| Formula | Space group | Method | Result |
|---|---|---|---|
| In4As3Sb | Pmm2, #25 | DFT (PBE) | cell volume 248.0 Å³; number of atoms in the cell 8 |
| LiMg2Ge (lithium magnesium germanide) | Fm-3m, #225 | PW91 | cell volume (Z = 4) 310.6 Å³ |
| L1₀-ordered AgAu | - | PBE+D3(BJ) | cell volume (Z = 1) 33.97 Å³; volume per atom 16.98 Å³ |
| ZrCuSiAs | P4/nmm | SevenNet-l3i5 (machine-learned potential) | cell volume 130.9 Å³; number of atoms in the cell 8 |
| NiInF6 (nickel indium fluoride) | P312, #149 | r2SCAN+U | cell volume (Z = 1) 98.48 Å³ |
| Ge5S4Se | I4/mmm | DFT (PBEsol) | cell volume 390.8 Å³; number of formula units Z 2 |
| TiV2CN2 | Cm, #8 | HSE06 hybrid DFT | cell volume (Z = 2) 107.7 Å³ |
| BaEuTi2O6 (barium europium titanium oxide) | I-42m, #121 | MACE-MPA-0 (machine-learned potential) | cell volume 253.9 Å³; number of atoms in the cell 20 |